Computed values

## FePt2Ni9 intermetallic in P4/mmm, no. 123
PET-OMat-S (machine-learned potential) results
cell volume V (12 atoms): 141.0 Å³
volume per atom: 11.75 Å³